First-principles data

Formula, Space group, Method, Bulk elastic modulus [GPa]
cubic KBaPdTaO₆, F-43m, r2SCAN+rVV10, 182
LuSb2O4Cl, P4/mmm, r2SCAN, 87
monoclinic Cd₂HgS₂Te, Cm, Stillinger-Weber (force field), 55
monoclinic SrCaYAgHg₂O₆, P2₁/m, r2SCAN+rVV10, 48
cubic La₄Ir₃ intermetallic, I-43d, r2SCAN, 73
tetragonal MgHfRh₄Zn₂ intermetallic, P4/mmm, r2SCAN, 177
cubic WNi₄Pt intermetallic, F-43m, r2SCAN, 276
ScGa2Zr3N6, C2/m, PBEsol, 218